[RPBE] CuSiAsTe (R3m, rhombohedral) (remark: +0.31 eV and +0.11 eV on other faces): DFT-RPBE adsorption energy of CO relative to that of COOH = 0.49 eV